compound; space group; case; method; remark; photon energy at which absorption reaches 1 per μm [eV]
CdZnGe2P4; I-4, tetragonal; gap: G0W0, wavelength: 589, thickness: 500; r2SCAN+rVV10 with independent particles and G0W0's gap, where absorption reaches 1 per μm; by direct transitions alone, 0.14 eV above the indirect gap; 2.04